compound & method & free energy of segregation to grain boundaries [eV] & segregation energy at the deepest site [eV] & volume added per dissolved atom [Å³] \\
\hline
Pd in Ag at 450 K & r²SCAN & -0.013 & -0.025 & -3.044 \\